Compound & Symmetry & System & Functional & Remark & Result \\
\hline
2D heterostructure In2Se3-tet/GaSe & - & - & r²SCAN+rVV10 & - & interface binding energy 11.9 meV/Å²; d_interlayer 3.53 Å; interfacial dipole shift 0.0256 eV \\
cubic PbTe(100)/cubic MgO(100) junction & - & - & r²SCAN+rVV10 with HSE06 band edges & - & VBO (film − the substrate) 1.96 eV \\
ZnPd8Fe2 & No. 12 & - & r2SCAN & - & shear elastic modulus 54.2 GPa; elastic modulus 147 GPa; transverse contraction ratio 0.36; crystallographic density D_x 10.8 g cm⁻³; incompressibility K 173 GPa; elastic anisotropy index Aᵁ 1.3 \\
Ir2RuZr3 & No. 65 & - & r2SCAN & - & L* (CIELAB colour) 77; CIELAB a* 2; colour coordinate b* 3; C* value in CIELAB color space 4 \\
Sr2OI2 & Ibam & at 300 K & r²SCAN+rVV10 & - & phonon thermal conductivity along the a axis 0.59 W/(m·K); κ_L along b 0.70 W/(m·K); c-axis lattice thermal conductivity 1.6 W/(m·K) \\
tellurium & No. 186 & - & r²SCAN shifted to the HSE06 gap + SOC & - & calculated absorption threshold measured from the band-gap energy 0.06 eV; direct optical absorption onset E_onset at 10 μm⁻¹ 0.57 eV; direct optical absorption coefficient α at λ = 589 nm 120 per μm; ideal PCE at 0.5 μm absorber thickness (direct transitions only) 4.0 % \\
VNi2Ga on β-Ga2O3(100) & - & - & r2SCAN & - & specific interface energy γ_i 1.46 J/m2 \\
Al3Au2Ca & No. 12 & - & r2SCAN & - & enthalpy of formation -0.61 eV/atom \\
Fm-3m Ag(100) on Fm-3m NbN(100) & - & - & r²SCAN+rVV10 & - & work of separation 1.47 J/m2; shortest distance across the interface 2.43 Å; contact potential 1.17 eV \\
Mn9W2Zr & No. 166 & - & r2SCAN & - & N(E_F) including spin-orbit coupling 0.89 per eV per atom; E_coh (SOC) 4.04 eV/atom \\
Al3Au5Ca2 & No. 36 & - & r2SCAN & - & free-carrier plasma frequency 3.81 eV; v_F,rms 5.56 ×10⁵ m/s; bulk resistivity × electron mean free path 20.2 ×10⁻¹⁶ Ω m²; lowest plasma frequency ω_p 2.60 eV; Drude plasma energy (maximum over directions) 4.79 eV; ρλ product along the best axis 13.6 ×10⁻¹⁶ Ω m² \\
C10H14O2 & No. 14 & - & r²SCAN+rVV10 & - & m_e* 2.20 m_0 \\
tantalum monosulfide & No. 187 & - & PBEsol & - & calculated E_g 0.00 eV \\
cubic magnesium stannide & - & Sn_i defect & DD-RSH-CAM & further charges may be stable & transition level ε(2+/+) measured from the VBM 0.06 eV; transition level ε(2+/+) measured down from the CBM 0.03 eV; transition level ε(+/0) measured from the VBM 0.09 eV; transition level ε(+/0) measured down from the CBM 0.00 eV \\
Sn6Nb6Y(0001) surface & No. 191 & 2 Sn termination above Sn and, on the other side, Sn termination above 3 Nb & r2SCAN & - & surface energy averaged over both terminations 1.35 J/m2; isotropic part of the mean tensile surface stress 3.1 N/m \\
Cd2GeSe4 & No. 82 & - & WC & - & volume 26.1 Å³/atom \\
Pd5SrGe2 & No. 71 & - & r2SCAN & - & compression modulus 112 GPa \\
IrCa & No. 194 & - & r2SCAN & - & volume 24.2 Å³/atom \\
double perovskite IrNiLa2O6 & - & - & r²SCAN+U & - & elastic constant C11 247 GPa; elastic constant C12 166 GPa; elastic constant C13 131 GPa; elastic constant C22 199 GPa; elastic constant C23 118 GPa; elastic constant C33 291 GPa \\
Rb2BaGeBr6 & P21/c & - & r²SCAN+rVV10 & - & nearest-neighbour Ge–Br distance 2.79 Å; nearest-neighbour Ba–Br distance 3.16 Å; nearest-neighbour Rb–Br distance 3.39 Å \\
Ga3Ca4Si & No. 25 & - & r2SCAN & - & EFG V_zz (Si) -1.57 ×10²¹ V/m²; η_Q(Si) 0.93 \\
AsOF & No. 4 & - & r²SCAN+rVV10 and r²SCAN & signs depend on the cell's orientation & d34 coefficient -11.7 pC/N; d36 coefficient 5.8 pC/N \\
Pd4Mg8Ca & No. 139 & - & r2SCAN & - & enthalpy of formation -0.48 eV/atom \\
SnGe2Te3 & No. 156 & - & r²SCAN+rVV10 & - & calculated max. energy gap near E_F 0.510 eV; calculated energy of the lowest unoccupied state relative to the highest occupied state 0.510 eV \\
AlFeMnTa & No. 216 & - & r2SCAN & metallic, and in good metals electrons carry most of the heat & ratio of bulk modulus to shear modulus 2.10; v_l 5.16 km/s; v_t 2.79 km/s; mean sound velocity v_m 3.11 km/s; Debye temperature (Θ_D) 381 K; amorphous limit of the lattice thermal conductivity 1.0 W/(m·K) \\
ZrSiAs & No. 62 & - & r2SCAN & - & L* (CIELAB colour) 74; CIELAB a* 1; colour coordinate b* -2; C* value in CIELAB color space 2 \\
C30H24CoN4O8 & No. 2 & - & r²SCAN+rVV10 & - & N 2p orbital occupancy per atom 3.3; VBM-referenced center of mass of the occupied N 2p partial DOS -5.91 eV; H 1s orbital occupancy per atom 0.6; VBM-referenced center of mass of the occupied H 1s partial DOS -7.03 eV; Co 3d orbital occupancy per atom 7.2; VBM-referenced center of mass of the occupied Co 3d partial DOS -1.79 eV \\
ordered Hf0.25Zr0.75O2 & No. 1 & - & r2SCAN & - & calculated minimum direct band gap 4.62 eV; calculated band-gap energy (incl. SOC) 4.42 eV \\
BaSi2S5 & No. 227 & - & r²SCAN and r²SCAN+rVV10 & has imaginary modes & ε_∞ 4.38; optical refractive index 2.09; birefringence 0.000; normal-incidence reflectivity from ε_∞ 0.125; electronic part of the polarisability (α_el) 25.1 Å³ per formula unit; highest LO frequency of the IR-active modes 597 cm^-1 \\
Mg3Ba2O5 & No. 71 & - & SevenNet-0 (machine-learned potential) & - & G_Hill 51.02 GPa; VRH-averaged elastic modulus E 129.5 GPa; highest Γ-point phonon frequency of the simulation cell 508.5 cm^-1; ν (Hill average) 0.269; longitudinal sound speed in the polycrystalline material 5.798 km/s; isotropic aggregate V_S 3.259 km/s \\
AlAgSi2O6 & No. 15 & - & r2SCAN & - & Fröhlich polaron constant α of conduction electrons 2.83; e⁻ polaron binding energy 164 meV; polaron-renormalized electron effective mass 1.1 m_0; Fröhlich electron-phonon coupling parameter for holes 6.27; mean polar LO phonon energy 56 meV \\
Y2ON & No. 15 & - & r2SCAN & - & average net Bader charge per Y atom 1.82 e; average net Bader charge per O atom -1.57 e; average net Bader charge per N atom -2.07 e \\